First-principles data

Be2SiO4 (I-42d), temperature: 1000 by DFT-r2SCAN -> lattice thermal conductivity along the most conductive direction at 1000 K (BTE, r2SCAN) 18.89 W/(m·K), mean κ_lat at 1000 K with no phonon–isotope scattering (r2SCAN phonon BTE) 18.72 W/(m·K), fractional four-phonon contribution to the inverse lifetime of heat-carrying phonons at 1000 K from Boltzmann transport theory at the r2SCAN level 8.7 %, MFP below which phonons contribute 50% of κ_lat at 1000 K (r²SCAN, BTE) 20.1 nm, κ_ph,a (1000 K, r2SCAN BTE) 18.89 W/(m·K), BTE-calculated b-direction phonon thermal conductivity κ_ph at 1000 K in r2SCAN 18.89 W/(m·K)